Pd2InAl3 [Fmm2]
functional: GGA-PBEsol
cell volume: 406.0 Å³
number of formula units Z: 4

trigonal AlAs2Ga2Sb [P3m1]
functional: GGA-PBE
cell volume: 154.2 Å³
number of formula units Z: 1
volume per atom: 25.70 Å³

tetragonal Hg4SSeTe2 [I-42m]
functional: r2SCAN+rVV10
cell volume: 494.1 Å³
number of atoms in the cell: 16

VZn3 [Pm-3m]
functional: SevenNet-l3i5 (machine-learned potential)
cell volume: 56.30 Å³
number of atoms in the cell: 4